Calculated properties

BaScSn(100) (P4/nmm), 5.0 Å thick film
functional: r²SCAN+rVV10
DOS within ~0.2 eV of EF: 1.609 states/eV per atom

GaNi3 (I4/mmm)
functional: BLYP
DOS within ~0.2 eV of EF: 1.228 states/eV per atom
average Fermi velocity: 1.947 10⁵ m/s

FePd3 (I4/mmm)
functional: PBEsol+SOC
DOS within ~0.2 eV of EF: 0.755 states/eV per atom
largest single-site spin moment (m_max): 3.226 Bohr magnetons
highest atom-resolved orbital moment mL in absolute value: 0.078 Bohr magnetons
experiment: FePd3 (Pm-3m): ordered moment 3 μB (for Fe, atomically ordered, neutron diffraction)

SrMg2Y (Fm-3m)
functional: TPSS
DOS within ~0.2 eV of EF: 1.061 states/eV per atom
average Fermi velocity: 3.314 10⁵ m/s

GaVZn (P6_3/mmc), pressure: 1.5 GPa
functional: PBEsol+SOC
DOS within ~0.2 eV of EF: 0.619 states/eV per atom
largest single-site spin moment (m_max): 0.929 Bohr magnetons
highest atom-resolved orbital moment mL in absolute value: 0.013 Bohr magnetons

Ag3In (P-6m2)
functional: HSE06
DOS within ~0.2 eV of EF: 0.186 states/eV per atom

CaIr2Zr (P4/mmm), ε_biax = -1.5% in the (001) plane
functional: HSE06
remark: doubtful
DOS within ~0.2 eV of EF: 0.277 states/eV per atom
average Fermi velocity: 7.548 10⁵ m/s

HfTe4Ti (P2/m), two-dimensional crystal, 1 ML
functional: r2SCAN
remark: doubtful
DOS within ~0.2 eV of EF: 0.279 states/eV per atom

FeSbV (P6_3/mmc), +3% uniaxial strain parallel to [1-100]
functional: PBEsol
DOS within ~0.2 eV of EF: 1.395 states/eV per atom
strain energy per atom: 6.259 meV/atom
uniaxial stress σ (positive in tension): 4.218 GPa

Ti2Mo2C3 (C2/m)
functional: AM05
DOS within ~0.2 eV of EF: 0.363 states/eV per atom

PtSi2Ti2(100) (P4/mbm), 12.4 Å thick film
functional: r²SCAN+SOC
DOS within ~0.2 eV of EF: 0.666 states/eV per atom

Ir2Ti3V3 (R32)
functional: HSE06
DOS within ~0.2 eV of EF: 0.573 states/eV per atom

Al2Mn3Sn (Cmmm)
functional: PBEsol
DOS within ~0.2 eV of EF: 0.574 states/eV per atom
spin polarisation near the Fermi level: -43.37 %
largest single-site spin moment (m_max): 2.344 Bohr magnetons
magnetocrystalline anisotropy per atom (positive favours an easy axis over an easy plane): -0.082 meV/atom
E_MCA/V (easy axis positive): -0.945 MJ/m³
orbital moment of the most magnetic element: 0.032 Bohr magnetons

Zr2GeSbTe2 (P-4m2)
functional: rev-vdW-DF2
DOS within ~0.2 eV of EF: 0.371 states/eV per atom

ZnNi2Ga (P4/mmm)
functional: r²SCAN+rVV10
DOS within ~0.2 eV of EF: 0.521 states/eV per atom
average Fermi velocity: 5.265 10⁵ m/s

Mo4Nb3W4, (100) surface slab, around 14 Å in thickness, indices relative to the ordered structure's axes, outermost W exchanged for Co
functional: HSE06
DOS within ~0.2 eV of EF: 0.486 states/eV per atom
spin polarisation near the Fermi level: -2.07 %
largest single-site spin moment (m_max): 1.988 Bohr magnetons

Ru (Fm-3m), +1% equibiaxial strain in (111), other strain components zero
functional: PBEsol
DOS within ~0.2 eV of EF: 1.082 states/eV per atom
average Fermi velocity: 6.755 10⁵ m/s
strain energy per atom: 6.389 meV/atom
average in-plane stress (σxx + σyy)/2 (tensile > 0): 7.976 GPa

BaCeMn2O6 (P4/mmm)
functional: optB86b-vdW+SOC
DOS within ~0.2 eV of EF: 0.882 states/eV per atom
largest single-site spin moment (m_max): 3.189 Bohr magnetons
highest atom-resolved orbital moment mL in absolute value: 0.488 Bohr magnetons

Al3Cu2Pd (P4/mmm), ε_biax = -1.6% in the (001) plane
functional: HSE06
DOS within ~0.2 eV of EF: 0.154 states/eV per atom

CuGa2LaMg (I-4m2)
functional: r2SCAN
DOS within ~0.2 eV of EF: 0.432 states/eV per atom
direction-averaged Drude plasma frequency: 5.004 eV
basal-plane Drude plasma energy ħω_p: 4.689 eV
c-axis Drude plasma frequency: 5.582 eV
ρ0λ averaged over transport directions: 14.31 10⁻¹⁶ Ω m²
in-plane ρλ product: 16.21 10⁻¹⁶ Ω m²

InMnSn (P4/nmm)
functional: PBEsol+SOC
DOS within ~0.2 eV of EF: 0.637 states/eV per atom
largest single-site spin moment (m_max): 3.334 Bohr magnetons
highest atom-resolved orbital moment mL in absolute value: 0.036 Bohr magnetons

Hf2PdSi2 (Immm)
functional: r²SCAN-L
DOS within ~0.2 eV of EF: 0.533 states/eV per atom

NbNi2Ru4Ta (I4/mmm)
functional: optB86b-vdW
DOS within ~0.2 eV of EF: 0.855 states/eV per atom

BaSi2 (P6/mmm), +0.5% uniaxial strain parallel to [11-20]
functional: AM05
DOS within ~0.2 eV of EF: 0.582 states/eV per atom
average Fermi velocity: 5.530 10⁵ m/s
strain energy per atom: 0.070 meV/atom
uniaxial stress σ (positive in tension): 0.160 GPa

BaCuSn(010) (C2/m), 4.4 Å thick film
functional: r²SCAN+SOC
DOS within ~0.2 eV of EF: 0.552 states/eV per atom

Ag2Co3Cu2 (C2/m)
functional: PBEsol
DOS within ~0.2 eV of EF: 0.773 states/eV per atom
spin polarisation near the Fermi level: -57.13 %
largest single-site spin moment (m_max): 1.661 Bohr magnetons

AsGa4N3 (Pmm2)
functional: r2SCAN
DOS within ~0.2 eV of EF: 0.065 states/eV per atom

CoHf2N2 (I4/mmm)
functional: r2SCAN
DOS within ~0.2 eV of EF: 0.173 states/eV per atom
spin polarisation near the Fermi level: 79.18 %

Ti4WRu3 (P4/mmm), (110) surface, 10.8 Å film
functional: r²SCAN+rVV10
DOS within ~0.2 eV of EF: 0.839 states/eV per atom

MgRuSn2O6 (C2/m)
functional: LDA
DOS within ~0.2 eV of EF: 0.393 states/eV per atom
spin polarisation near the Fermi level: -33.85 %
largest single-site spin moment (m_max): 0.316 Bohr magnetons

CuAsS (P-3m1)
functional: r²SCAN+SOC
DOS within ~0.2 eV of EF: 0.269 states/eV per atom

Ge2RhZn3Zr3 (P-62m)
functional: HSE06
DOS within ~0.2 eV of EF: 0.221 states/eV per atom